Simulation summary

Calculations on H(O) in LaAlO3 glass (averaged over sites) with DFT-HSE06 (remark: this method failed its lab check; a learned potential made the glass; only 3 of 6 sites gave a value) yield an effective correlation energy U for charge state 0 of -0.52 eV.
With DFT-HSE06, we obtain for Ag(i) in WO3 glass (averaged over sites) (remark: this method failed its lab check; a learned potential made the glass; only 1 of 6 sites gave a value) an effective correlation energy U for charge state +2 of 0.37 eV.